Compound  Symmetry  Functional  Result
CuSe2Br  P21/c, monoclinic  r2SCAN+rVV10  hole density of states mass 3.1 m_e; effective density of valence states at 300 K 1.4e+20 per cm³; distance to the next valence band 0.00 eV
PuSn2F8  C2/m, monoclinic  r2SCAN+rVV10  hole density of states mass 1.3 m_e; effective density of valence states at 300 K 3.6e+19 per cm³; distance to the next valence band of its spin 0.61 eV; distance to the valence top of the other spin 0.10 eV